Computed values

When cubic HgRb2Se (#225) is calculated with r²SCAN+SOC, the spin splitting ΔEVB is 0.00 meV, the coefficient α of the SOC-induced valence-band spin splitting is 0.00 eV Å, the conduction-band spin splitting is 0.00 meV and the spin-splitting strength α in the conduction band is 0.00 eV Å.

When monoclinic Cu5AsSe6 (#12) is calculated with DFT (r2SCAN), the heat of formation is -0.1 eV/atom.

We ran r²SCAN+rVV10 on orthorhombic Bi2Se2S (#62) and found that its S 3p-band center vs. VBM (occupied states) is -2.22 eV.

When tetragonal MoLa2O5 (#83) is calculated with DFT (r2SCAN), the Weiss temperature is -464 K.